1. KNpVBr6 in P-31c, no. 163: r2SCAN+U net moment 0.78 μB per atom